Calculated properties

According to r²SCAN+rVV10, InSbSe2 [R-3m, rhombohedral] has a root-mean-square displacement of indium along the c axis at 298 K of 0.134 Å, an rms displacement of In perpendicular to c at 298 K of 0.128 Å, a root-mean-square displacement of antimony along the c axis at 298 K of 0.137 Å, an rms displacement of Sb perpendicular to c at 298 K of 0.134 Å, a root-mean-square displacement of selenium along the c axis at 298 K of 0.114 Å and an rms displacement of Se perpendicular to c at 298 K of 0.107 Å.
According to r²SCAN+rVV10, LaBiIn2Te4 [P2/m, monoclinic] has a r.m.s. amplitude of vibration of indium parallel to the a axis at 298 K of 0.166 Å, a root-mean-square displacement of indium atoms along b at 298 K of 0.154 Å, a root-mean-square displacement of indium along the c axis at 298 K of 0.168 Å, a r.m.s. amplitude of vibration of tellurium parallel to the a axis at 298 K of 0.128 Å, a root-mean-square displacement of tellurium atoms along b at 298 K of 0.113 Å and a root-mean-square displacement of tellurium along the c axis at 298 K of 0.134 Å.